Calculated properties

Calculations on ZrAlNi₆ (#123) with HISS yield a D(E) averaged from about 0.2 eV below to about 0.2 eV above EF of 0.284 states/eV per atom.